First-principles data

cesium thallium silver iodide (CsTlAgI3) in P21/m, no. 11; r2SCAN+rVV10; distance between the nearest silver and iodine atoms 2.84 Å; distance between the nearest thallium and iodine atoms 3.42 Å; distance between the nearest cesium and iodine atoms 3.76 Å
HfFe2B2 in I4/mmm; r2SCAN meta-GGA; distance between nearest boron atoms 1.77 Å; distance between the nearest iron and boron atoms 2.20 Å; distance between the nearest hafnium and boron atoms 2.54 Å
β-Nb2C in P-31m; r2SCAN meta-GGA; distance between the nearest niobium and carbon atoms 2.19 Å
Y8BiSb5 in I-4; r2SCAN+rVV10; distance between the nearest yttrium and antimony atoms 3.07 Å; distance between the nearest yttrium and bismuth atoms 3.12 Å
CrMoSiO6 in P42nm; r2SCAN+U; distance between the nearest silicon and oxygen atoms 1.78 Å; distance between the nearest molybdenum and oxygen atoms 1.94 Å; distance between the nearest chromium and oxygen atoms 1.96 Å
sodium yttrium mercury fluoride (Na2YHgF8) in P-1, no. 2; r2SCAN meta-GGA; distance between the nearest mercury and fluorine atoms 2.08 Å; distance between the nearest yttrium and fluorine atoms 2.20 Å; distance between the nearest sodium and fluorine atoms 2.28 Å
Ca3LaIn2 in Pmc21; r2SCAN meta-GGA; distance between the nearest calcium and indium atoms 3.21 Å; distance between the nearest lanthanum and indium atoms 3.38 Å
orthorhombic lanthanum cuprate; r2SCAN+U; distance between the nearest copper and oxygen atoms 1.92 Å; distance between the nearest lanthanum and oxygen atoms 2.33 Å
intermetallic Cu2Au in I4/mmm, no. 139; r2SCAN meta-GGA; distance between nearest copper atoms 2.50 Å; distance between the nearest copper and gold atoms 2.66 Å
intermetallic Ta6Mo5Co in Immm, no. 71; r2SCAN meta-GGA; distance between the nearest tantalum and molybdenum atoms 2.73 Å; distance between the nearest tantalum and cobalt atoms 2.76 Å
Ca3Ag7Zn4 in C2/m; r2SCAN meta-GGA; distance between the nearest silver and zinc atoms 2.61 Å; distance between the nearest calcium and zinc atoms 3.12 Å
LiV(PO4)F in P-1; r2SCAN+U; distance between the nearest phosphorus and oxygen atoms 1.52 Å; distance between the nearest lithium and fluorine atoms 1.88 Å; distance between the nearest vanadium and oxygen atoms 1.95 Å
cesium rubidium rhodium fluoride (CsRbRhF6) in P3m1, no. 156; r2SCAN meta-GGA; distance between the nearest rhodium and fluorine atoms 1.92 Å; distance between the nearest cesium and fluorine atoms 3.05 Å; distance between the nearest rubidium and fluorine atoms 3.06 Å
cesium bromide (CsBr2) in I4/mmm, no. 139; r2SCAN+rVV10; distance between nearest bromine atoms 2.50 Å; distance between the nearest cesium and bromine atoms 3.57 Å
MnF3·3H2O in P21/c; r2SCAN+U+rVV10; distance between the nearest oxygen and hydrogen atoms 0.97 Å; distance between the nearest hydrogen and fluorine atoms 1.65 Å; distance between the nearest manganese and fluorine atoms 1.82 Å
actinium zinc tin oxide (Ac2ZnSnO6) in P21/c, no. 14; r2SCAN meta-GGA; distance between the nearest tin and oxygen atoms 2.06 Å; distance between the nearest zinc and oxygen atoms 2.11 Å; distance between the nearest actinium and oxygen atoms 2.52 Å
intermetallic NiPt8Au2 in C2/m, no. 12; r2SCAN meta-GGA; distance between the nearest nickel and platinum atoms 2.67 Å; distance between nearest platinum atoms 2.70 Å; distance between the nearest platinum and gold atoms 2.78 Å
intermetallic MgCoSn in Pnma, no. 62; r2SCAN meta-GGA; distance between the nearest cobalt and tin atoms 2.53 Å; distance between the nearest magnesium and cobalt atoms 2.66 Å
LiAg2AsBr6 in R3, no. 146; r2SCAN+rVV10; distance between the nearest arsenic and bromine atoms 2.63 Å; distance between the nearest lithium and bromine atoms 2.65 Å; distance between the nearest silver and bromine atoms 2.80 Å
intermetallic WMo2 in Cmmm, no. 65; r2SCAN meta-GGA; distance between nearest molybdenum atoms 2.73 Å; distance between the nearest tungsten and molybdenum atoms 2.73 Å
Pd6AuZn in P4/mmm; r2SCAN meta-GGA; distance between nearest palladium atoms 2.71 Å; distance between the nearest palladium and zinc atoms 2.71 Å; distance between the nearest palladium and gold atoms 2.79 Å
yttrium copper arsenide (Y2CuAs) in Amm2, no. 38; r2SCAN meta-GGA; distance between the nearest copper and arsenic atoms 2.59 Å; distance between the nearest yttrium and arsenic atoms 2.95 Å; distance between the nearest yttrium and copper atoms 2.95 Å
strontium gold gallium silicide (Sr2Au6GaSi) in R-3m, no. 166; r2SCAN meta-GGA; distance between the nearest gold and silicon atoms 2.42 Å; distance between the nearest gold and gallium atoms 2.54 Å; distance between the nearest strontium and gold atoms 3.46 Å
Bi2NiUO8 in Cmmm; r2SCAN+U; distance between the nearest nickel and oxygen atoms 2.03 Å; distance between the nearest uranium and oxygen atoms 2.06 Å; distance between the nearest bismuth and oxygen atoms 2.18 Å
YZr in Cmcm; r2SCAN meta-GGA; distance between nearest zirconium atoms 2.91 Å; distance between the nearest yttrium and zirconium atoms 3.30 Å
silver chromium zirconium sulfide (Ag2CrZr2S6) in P2/c, no. 13; r2SCAN meta-GGA; distance between the nearest chromium and sulfur atoms 2.46 Å; distance between the nearest zirconium and sulfur atoms 2.55 Å; distance between the nearest silver and sulfur atoms 2.59 Å
manganese palladium sulfide (Mn2Pd8S) in P4/mmm, no. 123; r2SCAN meta-GGA; distance between the nearest palladium and sulfur atoms 2.45 Å; distance between the nearest manganese and palladium atoms 2.73 Å; distance between nearest palladium atoms 2.77 Å
radium aluminum germanide (Ra3Al2Ge2) in Immm, no. 71; r2SCAN meta-GGA; distance between nearest aluminum atoms 2.61 Å; distance between the nearest aluminum and germanium atoms 2.61 Å; distance between the nearest radium and germanium atoms 3.62 Å; distance between the nearest radium and aluminum atoms 3.63 Å
intermetallic W3Al4 in I4/mmm, no. 139; r2SCAN meta-GGA; distance between nearest tungsten atoms 2.67 Å; distance between the nearest tungsten and aluminum atoms 2.69 Å
filled skutterudite LaRu4Sb12; r2SCAN meta-GGA; distance between the nearest ruthenium and antimony atoms 2.63 Å; distance between the nearest lanthanum and antimony atoms 3.51 Å
intermetallic W3Al in Cmmm, no. 65; r2SCAN meta-GGA; distance between the nearest tungsten and aluminum atoms 2.68 Å; distance between nearest tungsten atoms 2.73 Å
sodium plutonium bromide (NaPu4Br10) in I4/m, no. 87; r2SCAN+U; distance between the nearest plutonium and bromine atoms 3.12 Å; distance between the nearest sodium and bromine atoms 3.18 Å